DFT results

When Ag5SbS6 (C2/m, monoclinic) is calculated with r2SCAN meta-GGA, the perceptual lightness L* is 53, the a* (CIELAB colour) is 7, the CIE b* is -2 and the C* (CIELAB color) is 7.
We ran r2SCAN+U on Ca2Co11O22 (P-1) and found that its V/N is 11.6 A^3/atom.
We ran r2SCAN meta-GGA on VPt3 (P63/mmc, hexagonal) and found that its incompressibility is 255 GPa.
When 3C-SiC(100) covered by V is calculated with r2SCAN meta-GGA, the specific interfacial energy is 0.98 J/m².
We ran r2SCAN+rVV10 on RbAgThS3 (Cmcm, orthorhombic) and found that its electron effective mass along the a axis is 0.88 mₑ, its electron mass parallel to the b-axis is 1.5 mₑ and its c-axis electron effective mass is 3.4 mₑ.
We ran HSE06 hybrid DFT on H(i) in ordered ZnTe0.25Se0.75 (P-43m, cubic) and found that its (+1/-1) charge transition level above the VBM is 1.34 eV and its (+1/-1) charge transition level below the CBM is 0.79 eV.
When C12H10I3N2Sb (P-1, triclinic) is calculated with r2SCAN+rVV10, the 2p orbital population per N atom (occupied states) is 3.5, the band center ε_2p − E_VBM of occupied N states is -5.33 eV, the 1s orbital population per H atom (occupied states) is 0.7, the band center ε_1s − E_VBM of occupied H states is -6.52 eV, the 2p orbital population per C atom (occupied states) is 2.7 and the band center ε_2p − E_VBM of occupied C states is -5.55 eV.
When Rb3SiH7 (P4/mbm, tetragonal) is calculated with r2SCAN meta-GGA, the hull distance is 10 meV atom⁻¹, the E_coh per atom is 2.36 eV/atom and the crystallographic density D_x is 2.77 g cm⁻³.
When niobium dioxyfluoride (NbO2F) (Imma, orthorhombic) is calculated with r2SCAN shifted to the HSE06 gap, the refractive index n (λ → ∞) is 2.03, the clamped-ion dielectric permittivity ε(∞) is 4.13, the n at 589 nm is 2.12, the optical anisotropy Δn in the long-wavelength limit is 0.323, the birefringence (λ = 589 nm) is 0.376 and the Abbe number is 16.
When Cs3Ag2CuF9 (P-3m1) is calculated with r2SCAN meta-GGA, the net magnetization is 0.07 μ_B/atom.
We ran r2SCAN meta-GGA on Sc2O2Se (I4/mmm, tetragonal) and found that its conduction-band effective mass is 2.70 mₑ.
When Li3MnV(PO4)2F2 (P-1, triclinic) is calculated with r2SCAN+U, the 3d orbital population per Mn atom (occupied states) is 5.2, the band center ε_3d − E_VBM of occupied Mn states is -2.12 eV, the 3d orbital population per V atom (occupied states) is 3.0, the band center ε_3d − E_VBM of occupied V states is -2.48 eV, the 3p orbital population per P atom (occupied states) is 1.0 and the band center ε_3p − E_VBM of occupied P states is -6.54 eV.
We ran r2SCAN meta-GGA on Pt_Co at the 7-fold CoSi2(001)/Si(001) interface (1.69 × 10¹⁴ atoms per square centimeter) (remark: an idealized interface; this method failed its lab check) and found that its n-type Schottky barrier height is 0.43 eV and its Schottky barrier height for holes is 0.34 eV.
We ran HSE06 hybrid DFT on TiRuFeGe (F-43m, cubic) (-1.5% [001] uniaxial strain) and found that its crystallographic density D_x is 9.080 g cm⁻³, its mean nearest-neighbour (NN) spacing is 2.545 Å, its shortest Ge–neighbor distance in the first coordination shell is 2.545 Å, its d_max from Ge to its first coordination shell is 2.545 Å and its average lateral strain is 0.389 %.
We ran r2SCAN meta-GGA on Al2SbBi (I-42d, tetragonal) (remark: without LO-TO splitting) and found that its maximum zone-center phonon frequency (no LO-TO splitting) is 332 cm^-1.
When La2CuFeO6 (P21/c) is calculated with r2SCAN+U, the rigidity modulus is 79.0 GPa, the elastic modulus (E) is 204 GPa, the lateral contraction ratio ν is 0.29, the crystallographic density D_x is 6.92 g cm⁻³, the bulk modulus of elasticity is 164 GPa and the universal elastic anisotropy index is 0.08.